Zn4Al (Cmmm); DFT-r2SCAN; volume of the conventional unit cell (10 atoms): 161.9 Å³